Computed values

Q: What does r2SCAN+rVV10 give for ordered Cs0.5K0.5FeS2 (C2)?
A: The formation energy per atom is -1.05 eV/atom.

Task: estimate the r2SCAN+rVV10 result for Mo2Se5 (C2/m).
Answer: formation energy per atom -0.56 eV/atom

Task: estimate the r2SCAN+rVV10 result for RbZnO (Immm).
Answer: formation energy per atom -1.19 eV/atom

Q: What does DFT-LDA give for W2CuPd3 (Pmm2) (remark: doubtful: it includes the strain energy of another functional's geometry)?
A: The formation energy per atom is 0.00 eV/atom.

Task: estimate the r2SCAN meta-GGA result for K3La2NdO6 (C2/m).
Answer: formation energy per atom -2.85 eV/atom

Q: What does r2SCAN meta-GGA give for Zn4O(PO4)2 (P21)?
A: The formation energy per atom is -2.06 eV/atom.

Task: estimate the r2SCAN meta-GGA result for Pt3Ge (Imma).
Answer: formation energy per atom -0.31 eV/atom

Task: estimate the r2SCAN+rVV10 result for In7AlP8 (F-43m).
Answer: formation energy per atom -0.39 eV/atom

Task: estimate the r2SCAN meta-GGA result for InGeSb2 (R-3m).
Answer: formation energy per atom 0.09 eV/atom

Task: estimate the r2SCAN meta-GGA result for TlPu(AsO4)2 (C2/m).
Answer: formation energy per atom -1.75 eV/atom

Task: estimate the r2SCAN meta-GGA result for YC8 (P6/mmm).
Answer: formation energy per atom -0.10 eV/atom

Task: estimate the r2SCAN meta-GGA result for NbCrGe (P-62m).
Answer: formation energy per atom -0.30 eV/atom

Task: estimate the HSE06 hybrid DFT result for ZnInAlSeTe3 (P1).
Answer: formation energy per atom -0.62 eV/atom

Q: What does r2SCAN+U+rVV10 give for TlMgMnCl6 (P-3)?
A: The formation energy per atom is -1.54 eV/atom.

Task: estimate the r2SCAN meta-GGA result for Sc4Ag3Zn2 (C2/m).
Answer: formation energy per atom -0.25 eV/atom

Q: What does optPBE-vdW give for YZr2Al (P4/mmm)?
A: The formation energy per atom is -0.20 eV/atom.